Within HSE06, Dy-BTC (C9H3DyO6) (remark: 4f levels left out) is found to have a computed energy band gap of 4.93 eV. The 121Sb Mössbauer spectrum of Ni4ZnSb (C2/m) was studied in r2SCAN, where its Sb Mössbauer isomer shift with respect to InSb equals 3.32 mm/s, its nuclear quadrupole coupling constant of antimony equals -3.56 mm/s, its zz component of the Sb electric-field-gradient tensor in its principal axis system equals 8.12 ×10²¹ V/m² and its antimony electric field gradient (EFG) asymmetry parameter equals 0.01. Within r2SCAN+rVV10, Cu2PuS3 (P21/m) is found to have an ωp of 0.67 eV, a Fermi-surface rms average of vF of 1.17 ×10⁵ m/s, a λ × ρ0 of 193 ×10⁻¹⁶ Ω m², a minimum plasma energy ħω_p of 0.32 eV, a maximum plasma energy ħω_p of 0.92 eV and a ρλ along the most favorable axis of 124 ×10⁻¹⁶ Ω m². Within r2SCAN with spin–orbit coupling, electrons as charge carriers in Ca3MgO4 (Pmmm) is found to have a Seebeck coefficient at 600 K and a carrier concentration of 1e+18 cm⁻³ of -580 uV/K, a Seebeck coefficient at 600 K and a carrier concentration of 1e+19 cm⁻³ of -384 uV/K, a Seebeck coefficient at 600 K and a carrier concentration of 1e+20 cm⁻³ of -205 uV/K and a Seebeck coefficient at 600 K and a carrier concentration of 1e+21 cm⁻³ of -82 uV/K. Within SevenNet-l3i5 (machine-learned potential), SrPbHf2O6 (Cm) is found to have a shear modulus (VRH average) of 48.13 GPa, an isotropic Young's modulus in the Voigt–Reuss–Hill (VRH) scheme of 124.6 GPa, an ω_max(Γ) of the simulation cell of 691.4 cm⁻¹, a mixing energy relative to PbHfO3 and SrHfO3 in the Ima2 structure of 9.251 meV atom⁻¹, a Poisson's ratio νH in the Hill approximation of 0.295 and a polycrystalline longitudinal elastic wave velocity vl of 4.549 km/s. CaGeWO6 (P-31c) (at T = 300 K) was studied in r2SCAN, where its phonon thermal conductivity equals 5.1 W/(m·K), its lattice thermal conductivity κ_pure of isotopically pure material equals 5.1 W/(m·K), its lattice thermal conductivity κL for 100 nm grains equals 3.6 W/(m·K), its lattice thermal diffusivity equals 2.0 mm²/s, its isochoric heat capacity per unit volume equals 2.47 MJ/(m³ K) and its anharmonic phonon line width in % of frequency (heat-capacity-weighted average) equals 2.5. Within LDA, RbPN2 (I4/mcm) is found to have an average electron effective mass of 0.35 mₑ. Within rVV10, RbH2I (Pmmn) (on the lattice of CsH2I) is found to have a lowest ω_opt(Γ) (< 0 if imaginary) of -156.0 cm⁻¹.